Computed values

monoclinic lithium nickel tungsten oxide Li4NiWO6 (space group C2) was studied in r2SCAN meta-GGA, where its ρ equals 5.71 g/cm3, its energy relative to competing phases equals 20 meV/atom and its cohesive energy (E_coh) equals 5.17 eV per atom. Within r2SCAN meta-GGA, orthorhombic barium vanadium ruthenium hydride BaVRuH6 (space group Fdd2) is found to have a ρ of 4.54 g/cm3, an energy relative to competing phases of 107 meV/atom and a cohesive energy (E_coh) of 3.33 eV per atom. orthorhombic cesium sodium iron oxide CsNaFeO3 (space group Cmcm) was studied in r2SCAN+U, where its ρ equals 4.71 g/cm3 and its energy relative to competing phases equals 56 meV/atom. Within r2SCAN meta-GGA, monoclinic ytterbium tantalate (space group C2/c) is found to have a ρ of 9.74 g/cm3, an energy relative to competing phases of -55 meV/atom and a cohesive energy (E_coh) of 6.92 eV per atom. perovskite lutetium manganite was studied in r2SCAN+U, where its ρ equals 8.38 g/cm3. Sr2LuTaO6 (space group R-3) was studied in r2SCAN meta-GGA, where its ρ equals 7.51 g/cm3, its energy relative to competing phases equals 8 meV/atom and its cohesive energy (E_coh) equals 6.74 eV per atom. Within DFT (PBE), tetragonal Mn6Rh5Pt5Zn4 intermetallic (space group P4/m) is found to have a ρ of 12.20 g/cm3, an energy relative to competing phases of 32 meV/atom, a cohesive energy (E_coh) of 4.59 eV per atom and a density of states at the Fermi level of 0.75 per eV per atom. Within r2SCAN meta-GGA, ThSi2-type BaGe2 (space group I41/amd) is found to have a ρ of 5.55 g/cm3, an energy relative to competing phases of 49 meV/atom, a cohesive energy (E_coh) of 3.85 eV per atom and a density of states at the Fermi level of 0.37 per eV per atom. Experiment gives it a density of 5.6 g/cm³ (alpha-ThSi2 type, high-pressure phase, measured density). tetragonal Mn3Fe5 intermetallic (space group P4/mmm) was studied in r2SCAN meta-GGA, where its ρ equals 7.38 g/cm3, its energy relative to competing phases equals 26 meV/atom, its cohesive energy (E_coh) equals 4.10 eV per atom and its density of states at the Fermi level equals 0.73 per eV per atom. AgC (space group P-6m2) was studied in r2SCAN meta-GGA, where its ρ equals 5.21 g/cm3, its energy relative to competing phases equals 923 meV/atom and its cohesive energy (E_coh) equals 4.32 eV per atom. rhombohedral lead tungsten oxide Pb3WO6 (space group R3) was studied in DFT (PBE), where its ρ equals 8.88 g/cm3, its energy relative to competing phases equals 62 meV/atom and its cohesive energy (E_coh) equals 5.15 eV per atom. orthorhombic manganese mononitride (space group Cccm) was studied in r2SCAN meta-GGA, where its ρ equals 5.30 g/cm3, its energy relative to competing phases equals 190 meV/atom and its cohesive energy (E_coh) equals 4.41 eV per atom. Within r2SCAN meta-GGA, monoclinic cesium silver chloride CsAgCl2 (space group C2/c) is found to have a ρ of 3.99 g/cm3 and an energy relative to competing phases of 18 meV/atom. Within r2SCAN meta-GGA, cubic gadolinium dodecaboride (space group Fm-3m) is found to have a ρ of 4.50 g/cm3, an energy relative to competing phases of 13 meV/atom, a cohesive energy (E_coh) of 6.28 eV per atom and a density of states at the Fermi level of 0.08 per eV per atom. In experiments on GdB12 (Fm-3m), the density is 4.475 g/cm³ (cubic, theoretical density). Within r2SCAN+U+rVV10, monoclinic potassium titanium chloride K3TiCl6 (space group P2_1/c) is found to have a ρ of 2.36 g/cm3 and an energy relative to competing phases of -37 meV/atom. trigonal strontium copper selenide Sr2CuSe (space group P3m1) was studied in r2SCAN meta-GGA, where its ρ equals 4.23 g/cm3, its energy relative to competing phases equals 56 meV/atom, its cohesive energy (E_coh) equals 3.67 eV per atom and its density of states at the Fermi level equals 0.21 per eV per atom. orthorhombic rhenium tetrachloride (space group Cmce) was studied in r2SCAN+rVV10, where its ρ equals 4.77 g/cm3 and its cohesive energy (E_coh) equals 3.48 eV per atom. Within r2SCAN meta-GGA, tetragonal Bi2ThO4F2 (space group I4/mmm) is found to have a ρ of 9.38 g/cm3 and a cohesive energy (E_coh) of 5.27 eV per atom. Within rev-vdW-DF2, triclinic IBrCl2 (space group P-1) is found to have a ρ of 3.64 g/cm3 and an energy relative to competing phases of 4 meV/atom. orthorhombic Dy2YO4I (space group Cmcm) was studied in DFT (PBE), where its ρ equals 6.93 g/cm3 and its energy relative to competing phases equals 21 meV/atom. orthorhombic lithium osmium oxide Li3OsO4 (space group Cmmm) was studied in r2SCAN meta-GGA, where its ρ equals 6.60 g/cm3, its cohesive energy (E_coh) equals 4.77 eV per atom and its density of states at the Fermi level equals 0.32 per eV per atom. Within r2SCAN meta-GGA, orthorhombic Rb2LiAsO4 (space group Cmc2_1) is found to have a ρ of 3.93 g/cm3, an energy relative to competing phases of -8 meV/atom and a cohesive energy (E_coh) of 4.11 eV per atom. KPbNbTcO6 (space group P4mm) was studied in r2SCAN meta-GGA, where its ρ equals 6.95 g/cm3, its energy relative to competing phases equals -8 meV/atom and its cohesive energy (E_coh) equals 5.49 eV per atom. Within r2SCAN meta-GGA, cubic tungstic oxide is found to have a ρ of 7.04 g/cm3, an energy relative to competing phases of 45 meV/atom and a cohesive energy (E_coh) of 6.39 eV per atom. In experiments on WO3 (P21/c), the density is 7.27 g/cm³ and the cohesive energy is 2439.8 kJ/mol (standard enthalpy of atomisation at 298 K). double perovskite Ca2AlNbO6 was studied in DFT (PBE), where its ρ equals 4.34 g/cm3, its energy relative to competing phases equals -5 meV/atom and its cohesive energy (E_coh) equals 6.29 eV per atom. RhTeBr (space group P2/m) was studied in r2SCAN+rVV10, where its ρ equals 7.20 g/cm3, its cohesive energy (E_coh) equals 3.57 eV per atom and its density of states at the Fermi level equals 0.444 per eV per atom. Within r2SCAN+D4, monoclinic LiOH·H2O (space group C2/m) is found to have a ρ of 1.57 g/cm3 and an energy relative to competing phases of -22 meV/atom. Measurements on LiOH·H2O (C2/m) find a density of 1510 kg/m³, or 1.51 g/cm³ (monoclinic, 298 K). Within r2SCAN meta-GGA, tetragonal BeBP2 (space group I-42d) is found to have a ρ of 2.55 g/cm3, an energy relative to competing phases of 240 meV/atom, a cohesive energy (E_coh) of 4.37 eV per atom and a density of states at the Fermi level of 0.42 per eV per atom. Within r2SCAN+rVV10, rhombohedral iron rhodium oxide FeRhO3 (space group R-3) is found to have a ρ of 6.68 g/cm3 and a cohesive energy (E_coh) of 5.15 eV per atom. PbGe4O9 (space group C2) was studied in r2SCAN meta-GGA, where its ρ equals 5.97 g/cm3, its energy relative to competing phases equals 19 meV/atom and its cohesive energy (E_coh) equals 4.87 eV per atom. In the lab, PbGe4O9 (otjisumeite) shows a density of 5.77 g/cm³ (single crystal, calculated from X-ray cell). hexagonal NdP3O9·3H2O (space group P-6) was studied in r2SCAN+rVV10, where its ρ equals 3.17 g/cm3 and its energy relative to competing phases equals 36 meV/atom. Within r2SCAN meta-GGA, tetragonal lithium aluminum telluride (space group I-42d) is found to have a ρ of 3.98 g/cm3, an energy relative to competing phases of -57 meV/atom and a cohesive energy (E_coh) of 3.28 eV per atom.